DFT results

K₂ReN₃ [Cmc2₁, #36] by PBE → ρ 4.01 g/cc, cohesive energy of the solid 4.56 eV atom⁻¹
ThSbTe [P4/nmm] by r2SCAN → ρ 8.80 g/cc, ΔE vs. competing phases -45 meV/atom, cohesive energy of the solid 4.80 eV atom⁻¹, density of states at the Fermi level 0.40 per eV per atom
ErRhGa [Pnma, #62] by PBE → ρ 10.03 g/cc, ΔE vs. competing phases -64 meV/atom, density of states at the Fermi level 0.58 per eV per atom
SrZrF₆ [P4₂/m, #84] by r2SCAN → ρ 4.01 g/cc, ΔE vs. competing phases 45 meV/atom, cohesive energy of the solid 5.71 eV atom⁻¹
Nb₃Mo₃Si₂ [R32, #155] by r2SCAN → ρ 8.34 g/cc, ΔE vs. competing phases 33 meV/atom, cohesive energy of the solid 6.13 eV atom⁻¹, density of states at the Fermi level 0.35 per eV per atom
Hf₃TeSe₅ [P31m, #157] by r2SCAN+rVV10 → ρ 7.38 g/cc, ΔE vs. competing phases 7 meV/atom, cohesive energy of the solid 5.45 eV atom⁻¹
ordered NbI₂.₅Br₁.₅ [P1, #1] by r2SCAN+rVV10 → ρ 5.17 g/cc, ΔE vs. competing phases 21 meV/atom, cohesive energy of the solid 3.27 eV atom⁻¹
Tc₃C [R-3m, #166] by r2SCAN → ρ 10.46 g/cc, cohesive energy of the solid 6.52 eV atom⁻¹, density of states at the Fermi level 0.785 per eV per atom
cubic Na₃SbSe₄ by r2SCAN+rVV10 → ρ 4.11 g/cc, ΔE vs. competing phases -3 meV/atom, cohesive energy of the solid 3.00 eV atom⁻¹
Rb₂ScInO₄ [R-3m, #166] by r2SCAN → ρ 5.43 g/cc, ΔE vs. competing phases 6 meV/atom, cohesive energy of the solid 4.74 eV atom⁻¹
SrFe2O4 [P-1] by r2SCAN+U → ρ 4.77 g/cc, ΔE vs. competing phases 50 meV/atom
Na₃Ni₂AlO₆ [C2, #5] by r2SCAN+U → ρ 4.44 g/cc, ΔE vs. competing phases 7 meV/atom
ScAlSe3 [C2/m] by r2SCAN+rVV10 → ρ 4.09 g/cc, ΔE vs. competing phases 36 meV/atom, cohesive energy of the solid 4.66 eV atom⁻¹
LiAuF₄ [C2/m, #12] by r2SCAN → ρ 5.98 g/cc, ΔE vs. competing phases 24 meV/atom, cohesive energy of the solid 3.31 eV atom⁻¹
NbNiGa [Cmcm] by PBE → ρ 8.63 g/cc, ΔE vs. competing phases -17 meV/atom, cohesive energy of the solid 5.17 eV atom⁻¹, density of states at the Fermi level 1.07 per eV per atom
LiPd3 [Fm-3m] by PBE → ρ 9.10 g/cc, ΔE vs. competing phases 86 meV/atom, cohesive energy of the solid 3.37 eV atom⁻¹, density of states at the Fermi level 1.44 per eV per atom
Os₃IrB₄ [P-6m2, #187] by PBEsol → ρ 16.26 g/cc, density of states at the Fermi level 0.27 per eV per atom
Ti₂RuPd [Fm-3m, #225] by r2SCAN+rVV10 → ρ 8.46 g/cc, ΔE vs. competing phases 106 meV/atom, cohesive energy of the solid 5.83 eV atom⁻¹, density of states at the Fermi level 1.10 per eV per atom
Sr₂Sb₂Te [I4/mmm, #139] by PBE → ρ 5.32 g/cc, ΔE vs. competing phases 90 meV/atom, cohesive energy of the solid 3.22 eV atom⁻¹, density of states at the Fermi level 0.27 per eV per atom
Sr₂Hg₂PbBi [P3m1, #156] by HSE06 → ρ 8.45 g/cc
FeI₂ [Pnnm, #58] by r2SCAN+U → ρ 5.31 g/cc, ΔE vs. competing phases 69 meV/atom [experimental value: FeI2 (P-3m1): density 5.31 g/cm³ (given as specific gravity)]
CsKCl [P4/nmm, #129] by r2SCAN+rVV10 → ρ 2.23 g/cc, ΔE vs. competing phases 122 meV/atom, cohesive energy of the solid 2.44 eV atom⁻¹, density of states at the Fermi level 0.56 per eV per atom
Cs₂CuAs₂O₇ [Imm2, #44] by r2SCAN → ρ 3.38 g/cc, cohesive energy of the solid 4.09 eV atom⁻¹
Co₂NbGe [Fm-3m, #225] by r2SCAN → ρ 8.99 g/cc, ΔE vs. competing phases 187 meV/atom, cohesive energy of the solid 5.14 eV atom⁻¹, density of states at the Fermi level 0.30 per eV per atom